Computed values

We ran r²SCAN+D3(BJ)-ATM on perovskite ScVO$_{3}$ (under uniaxial strain of -0.5% in the [010] direction) and found that its net magnetization is 0.4 Bohr magnetons per atom.

When Cs2Rb3AgCl6 (C2/m) is calculated with r²SCAN+rVV10 shifted to the HSE06 gap, the E$_{onset}$ (direct absorption, α = 1/μm) is 5.86 eV, the calculated E$_{onset}$ − E$_{g}$ is 1.17 eV, the E$_{onset}$ (direct absorption, α = 10/μm) is 6.37 eV, the 589 nm absorption coefficient due to k-conserving transitions is 0.00 per μm and the theoretical maximum power conversion efficiency of a 0.5 μm thick solar cell from direct absorption is 0.0 %.

When SrNiPdSi (P6$_{3}$mc) is calculated with SOGGA, the E$_{f}$ is -0.6 eV atom⁻¹.

When the (110) surface of Ti5Si3 (I4/mcm) (ending in 2 Ti over Ti2Si2 and, on the other side, ending in Si over Ti4Si2) is calculated with r2SCAN meta-GGA, the γ$_{avg}$ is 2.25 J/m^2 and the mean tensile surface stress τ (in-plane average) is 1.3 N/m.

We ran r²SCAN+D3(BJ) on SnZr$_{2}$S$_{3}$Se$_{3}$ (P3m1) and found that its conduction-band effective mass is 0.48 mₑ.

When V$_{2}$Pd$_{8}$Sb (C2/m) is calculated with r2SCAN meta-GGA, the DOS at E$_{F}$ is 0.64 per eV per atom.

We ran r2SCAN meta-GGA on VMo7 (R-3m) and found that its unscreened Drude plasma energy is 7.21 eV, its smallest principal value of unscreened ħω_p is 7.11 eV, its energy of the lowest plasmon mode is 11.17 eV, its Q$_{LSP}$ (−ε′/ε″) at 633 nm is 0.05, its fraction of incident sunlight absorbed by an opaque specimen is 34 % and its daylight transmittance of a 10 nm film is 15 %.

When V$_{14}$WRu (Cmmm) is calculated with r2SCAN meta-GGA, the E$_{f}$ is -0.1 eV atom⁻¹.

We ran HSE06 + spin-orbit coupling on CB electrons in columbite-type ZnV$_{2}$O$_{6}$ and found that its peak thermoelectric power factor per relaxation time at 300 K is 7.2 ×10¹⁰ W/(m K² s), its peak thermoelectric power factor per relaxation time at 600 K is 12 ×10¹⁰ W/(m K² s) and its peak thermoelectric power factor per relaxation time at 900 K is 13 ×10¹⁰ W/(m K² s).

When Sc$_{4}$C$_{5}$ (Pbam) is calculated with r2SCAN meta-GGA, the E$_{f}$ is -0.5 eV atom⁻¹.

When ScPtSi (P-62m) is calculated with r2SCAN meta-GGA, the bandgap calculated with spin–orbit coupling (SOC) is 0.00 eV.

When La$_{3}$AgSi$_{2}$ (Pnma) is calculated with r2SCAN meta-GGA, the La 5d partial density of states at the Fermi level per eV per La atom is 0.54, the La 4f partial density of states at the Fermi level per eV per La atom is 0.051, the Ag 4d partial density of states at the Fermi level per eV per Ag atom is 0.037 and the Si 3p partial density of states at the Fermi level per eV per Si atom is 0.13.

When C6H6BrCuNO4 (P21/c) is calculated with r²SCAN+rVV10, the per-atom electron population of the occupied N(2p) states is 2.2, the VBM-referenced center of mass of the occupied N 2p partial DOS is -7.19 eV, the per-atom electron population of the occupied H(1s) states is 0.5, the VBM-referenced center of mass of the occupied H 1s partial DOS is -6.68 eV, the per-atom electron population of the occupied Cu(3d) states is 9.3 and the VBM-referenced center of mass of the occupied Cu 3d partial DOS is -2.11 eV.

We ran r2SCAN meta-GGA on cristobalite-type BAsO$_{4}$(1 1 2) (outermost layer O, subsurface 2 O, from the bulk band edges) and found that its E$_{vac}$ − E$_{CBM}$ is 4.7 eV.

When ScNi$_{6}$Ge$_{4}$(20-21) (P-6m2) is calculated with RPBE, the oxygen adsorption energy calculated with the RPBE functional is -0.82 eV, the *CO adsorption energy ΔE from RPBE is -1.66 eV and the difference in adsorption energy (O minus CO) calculated with the RPBE functional is 0.85 eV.

When Pd$_{3}$AuIn (Cmcm) is calculated with HSE06 hybrid DFT, the calculated bandgap is 0.0 eV.

We ran r²SCAN, against HSE06's band edges on Al in an interstitial position (Al$_{i}$) in BaSn$_{3}$O$_{4}$ (P-62c) and found that its ionization energy of the deepest defect level, measured from the nearer band edge is 0.67 eV.

We ran r²SCAN+rVV10 on amorphous Ge17Se68Te15 (remark: a learned potential made the glass) and found that its mass density (ρ) is 4.49 g cm⁻³.

We ran PBEsol, with HSE06's band energies on Ga$_{2}$SiTe (I-42d) (carriers: electrons) and found that its electron mobility along the highest-mobility axis (full matrix elements) is 290 cm²/Vs, its electron mobility perpendicular to the c axis in a tetragonal, trigonal or hexagonal crystal is 290 cm²/Vs, its c-axis electron mobility (tetragonal, trigonal or hexagonal) is 100 cm²/Vs, its μ(m*$_{DOS}$/m$_{0}$)^(3/2) for electrons is 180 cm²/Vs, its τ$_{m}$ (electrons) is 55 fs and its absolute value of the Seebeck coefficient S at n = 10¹⁸ cm⁻³ (n-type, same model) is 450 μV K⁻¹.

We ran r²SCAN, for the best-conducting or the mean polarisation on La$_{3}$MgBi$_{5}$ (P6$_{3}$/mcm) (remark: above a zero of ε1 at 1.33 eV that is too damped to count) and found that its E$_{pl}$ of the lowest plasmon mode (best-conducting or average polarization) is 12.84 eV.

When Mg$_{5}$Rh$_{4}$Ag (P4/mmm) is calculated with r2SCAN meta-GGA, the ε$_{2}$^inter(0.5 eV) is 60, the ε$_{2}$^inter(0.75 eV) is 35, the ε$_{2}$^inter(1 eV) is 29, the ε$_{2}$^inter(1.25 eV) is 20, the ε$_{2}$^inter(1.5 eV) is 20 and the ε$_{2}$^inter(2 eV) is 14.

We ran HSE06 hybrid DFT on Bi-site Sn (Sn$_{Bi}$) in SrBi$_{2}$O$_{4}$ (C2/m) (Wyckoff site 4i, x = 0.42, y = 0, z = 0.73) and found that its (+1/−1) level relative to the valence band maximum is 2.10 eV and its (+1/−1) level's depth below the conduction band minimum is 1.68 eV.

We ran BEEF-vdW on AgCuSb (F-43m) (-3% biaxial strain in the (001) plane) (remark: without LO-TO splitting) and found that its highest phonon wavenumber at q = 0 (without LO–TO splitting) is 173 cm⁻¹.

When CdAl$_{4}$Sb$_{4}$S (R3m) is calculated with TASK, the conduction-band effective mass is 0.25 mₑ.